DFT results

Task: estimate the DFT-r2SCAN result for Ta3S2 in Aem2 (at 300 K).
Answer: median phonon MFP for thermal transport 77 nm, median group velocity vg of the heat carriers 2.3 km s⁻¹ and median heat-carrier lifetime 41 ps

Task: estimate the DFT-r2SCAN result for NaTbS2 in R-3m (300 K).
Answer: median phonon MFP for thermal transport 20 nm, median group velocity vg of the heat carriers 2.3 km s⁻¹ and median heat-carrier lifetime 8.6 ps

Q: What does r2SCAN+rVV10 give for Ba4In2Te2S5 in P4/mbm (300 K)?
A: The median phonon MFP for thermal transport is 30 nm, the median group velocity vg of the heat carriers is 1.9 km s⁻¹ and the median heat-carrier lifetime is 14 ps.

Q: What does DFT-r2SCAN give for potassium biselenite (KHSeO3) in P-1 (300 K)?
A: The median phonon MFP for thermal transport is 6.1 nm, the median group velocity vg of the heat carriers is 2.0 km s⁻¹ and the median heat-carrier lifetime is 2.9 ps.

Q: What does r2SCAN+U give for FeCrO3 in R-3 (600 K)?
A: The median phonon MFP for thermal transport is 25 nm, the median group velocity vg of the heat carriers is 4.2 km s⁻¹ and the median heat-carrier lifetime is 5.1 ps.

Task: estimate the DFT-r2SCAN result for MgAl2TeS6 in C2/c (600 K).
Answer: median phonon MFP for thermal transport 25 nm, median group velocity vg of the heat carriers 2.7 km s⁻¹ and median heat-carrier lifetime 8.3 ps

Task: estimate the DFT-r2SCAN result for chalcopyrite zinc silicon diarsenide (600 K).
Answer: median phonon MFP for thermal transport 110 nm, median group velocity vg of the heat carriers 2.8 km s⁻¹ and median heat-carrier lifetime 33 ps

Q: What does DFT-r2SCAN give for Rh in Fm-3m (at 300 K)?
A: The median phonon MFP for thermal transport is 44 nm, the median group velocity vg of the heat carriers is 2.3 km s⁻¹ and the median heat-carrier lifetime is 15 ps.

Task: estimate the r2SCAN+U result for CoSc2TiO6 in R3 (at 600 K).
Answer: median phonon MFP for thermal transport 21 nm, median group velocity vg of the heat carriers 4.0 km s⁻¹ and median heat-carrier lifetime 4.1 ps

Task: estimate the DFT-r2SCAN result for Ca5In2P6 in Pbam (at 600 K).
Answer: median phonon MFP for thermal transport 16 nm, median group velocity vg of the heat carriers 2.9 km s⁻¹ and median heat-carrier lifetime 4.6 ps